Computed values

Ta2PtAg3 [R-3m, #166] was studied in DFT (r2SCAN), where its wavenumber of the lowest-lying optical phonon at the Brillouin zone centre (negative if imaginary) equals -55.20 cm^-1.

Within DFT (r2SCAN), Ba3Ni2P4 [C2/m, #12] is found to have an electronic DOS at the Fermi energy of 0.42 per eV per atom.

Within r²SCAN+rVV10, La3CoBi [Cmmm, #65] is found to have an E_above_hull of 64 meV/atom, an atomization energy per atom of 4.57 eV atom⁻¹, a ρ_calc of 7.82 g/cm3 and an energy of formation including the spin-orbit interaction of -0.509 eV atom⁻¹.

Within GW (G₀W₀@r²SCAN), SnSi5N8 [Pm, #6] (+6.75% [010]/[001] shear strain) is found to have a theoretical smallest direct gap of 5.235 eV and a median of the optical transition energies of 11.55 eV.

Within DFT (r2SCAN), Cu2GaAlO4 [P-3m1, #164] is found to have an E_above_hull of 10 meV/atom, an atomization energy per atom of 5.09 eV atom⁻¹ and a ρ_calc of 5.75 g/cm3.

Within hybrid DFT (HSE06), C7H7N3OS [P-1, #2] is found to have a theoretical band gap E_g of 3.72 eV.

Within r²SCAN+U, a configurationally random alloy of CaV0.5Rh0.5O3 [Pnma, #62] is found to have a mixing energy of -33.5 meV/atom, an enthalpic interaction parameter of -0.670 eV per shared site, a spin magnetisation per atom of 0.00 μB/atom, a ρ_calc of 4.96 g/cm3 and a volume expansion relative to Vegard's rule of 0.3 %.

Rb2Pt3US6 [Fmmm, #69] was studied in DFT (r2SCAN), where its electron m* (∥ a) equals 1.2 m_e and its electron effective mass along the c axis equals 1.5 m_e.

Within hybrid DFT (HSE06), the (110) surface of Zn2TiO4 [P4322] (ending in half a plane of Zn over O, from the bulk band edges) is found to have a surface EA of 3.09 eV.

Within MACE-MPA-0 (machine-learned potential), Cu4Hg2SnGeS8 [Amm2, #38] is found to have a formation enthalpy of -0.29 eV atom⁻¹.

Within DFT (r2SCAN), Ti3MoIn2 [Cmmm] is found to have an Im ε_inter at ħω = 0.5 eV of 47, an Im ε_inter at ħω = 0.75 eV of 38, an Im ε_inter at ħω = 1 eV of 28, an Im ε_inter at ħω = 1.25 eV of 26, an Im ε_inter at ħω = 1.5 eV of 26 and an Im ε_inter at ħω = 2 eV of 28.

NiB2S4O16 [C2/c] was studied in r²SCAN+U, where its specific isochoric heat capacity c_v at T = 298 K equals 0.710 J/g·K.